| Formula | Space group | Case | Theory | Remark | Result |
|---|---|---|---|---|---|
| NaNpI4 | C2/m | - | r2SCAN+rVV10 | - | ΔH_f -1.40 eV/atom |
| KLiSb2Se4 | Cmcm | - | r2SCAN+rVV10 | - | size of the Li NMR quadrupolar coupling C_Q 0.090 MHz; highest pure quadrupole resonance frequency of lithium 0.052 MHz; main component V_zz of the EFG tensor at Sb 1.75 ×10²¹ V/m²; quadrupole asymmetry parameter for antimony 0.46; size of the Sb NMR quadrupolar coupling C_Q 22.9 MHz; highest pure quadrupole resonance frequency of antimony 6.62 MHz |
| alpha-VIr | Cmmm | -1.5% uniaxial strain along [100], other dimensions held | HSEsol | - | computed electronic band gap 0.00 eV |
| germanium-silicon-selenium-sulfur glass (14 at.% Ge, 20 at.% Si, 50 at.% Se and 16 at.% S) | - | - | r2SCAN+rVV10 | a learned potential made the glass; this method failed its lab check; its conductivities tend to be low | thermal conductivity (Allen-Feldman, 100 K) 0.127 W m-1 K-1; thermal conductivity (Allen-Feldman, 150 K) 0.138 W m-1 K-1; thermal conductivity (Allen-Feldman, 200 K) 0.144 W m-1 K-1; thermal conductivity (Allen-Feldman, 250 K) 0.148 W m-1 K-1; thermal conductivity (Allen-Feldman, 400 K) 0.152 W m-1 K-1; thermal conductivity (Allen-Feldman, 500 K) 0.153 W m-1 K-1 |
| Ag32Cu15Ge2O4(PO4)15 | P1 | - | DFT (r2SCAN) | - | atomic volume 12.9 Å3/atom |
| PTeO5 | Pnma | - | DFT (r2SCAN) | - | ΔH_f -1.56 eV/atom |
| HfTa2O4 | I41/amd | - | DFT (r2SCAN) | doubtful | density of electronic states g(E) within roughly 0.4 eV on either side of the Fermi level 0.306 states/eV per atom |
| scheelite-type BaMoO4 | I41/a | +1.5% biaxial strain in the (001) plane, other dimensions held | DFT-PBEsol | - | energy relative to the unstrained structure 3.342 meV/atom; mean in-plane stress (negative in compression) 2.091 GPa |
| Ca2ZnBiSb | Cmc21 | - | r2SCAN+rVV10 | - | number of 5s electrons per antimony atom in filled states 1.8; centroid of the occupied Sb 5s PDOS (E_VBM = 0) -9.57 eV; number of 5p electrons per antimony atom in filled states 4.8; centroid of the occupied Sb 5p PDOS (E_VBM = 0) -2.49 eV |
| CaCuSF | P4/nmm | - | DFT (r2SCAN) | - | Ca-projected mean phonon frequency 199 cm-1; Cu-projected mean phonon frequency 97 cm-1; S-projected mean phonon frequency 229 cm-1; F-projected mean phonon frequency 286 cm-1 |
| C14H19BO4 | P2_1 | - | hybrid DFT (HSE06) | - | computed electronic band gap 4.96 eV |
| CaNi2Al4 | Pnma | - | DFT (r2SCAN) | - | ρλ figure of merit along the worst transport axis 46.1 ×10⁻¹⁶ Ω m² |
| MgNi3C | Pm-3m | - | DFT (r2SCAN) | - | main component V_zz of the EFG tensor at Mg 0.00 ×10²¹ V/m²; main component V_zz of the EFG tensor at Ni 1.86 ×10²¹ V/m²; quadrupole asymmetry parameter for nickel 0.00; size of the Ni NMR quadrupolar coupling C_Q 7.28 MHz; highest pure quadrupole resonance frequency of nickel 3.64 MHz; main component V_zz of the EFG tensor at C 0.00 ×10²¹ V/m² |
| Cu2Nb8O21 | C2/m | - | r2SCAN + spin-orbit coupling | The undoped crystal's own electrons and holes change the coefficient by 10 μV/K or more up to 10¹⁸ per cm³ at 600 K and up to 10¹⁹ at 900 K, and the second set's often at heavier doping and lower temperature too. Those values, of which some even have their sign reversed, hang on the gap, and on giving electrons and holes the same relaxation time. r2SCAN usually makes a gap too narrow. HSE06 gives these bands a gap of 2.09 eV; The holes are so heavy that they may hop rather than move in bands, which the calculation assumes | number density of carriers of each sign without doping at 600 K 6.5e+16 cm⁻³; number density of carriers of each sign without doping at 900 K 3e+18 cm⁻³ |
| Sc2Zn3Ga2 | C2/m | - | DFT (r2SCAN) | - | size of the Ga NMR quadrupolar coupling C_Q 23.5 MHz; highest pure quadrupole resonance frequency of gallium 12.9 MHz |
| tetragonal Rb2HgO2(110)/hexagonal CdSe(10-10) stack | - | - | r2SCAN+rVV10 | - | W_sep 0.510 J m⁻²; closest atomic contact across the interface 2.25 angstrom; potential step due to the interface dipole -2.01 eV |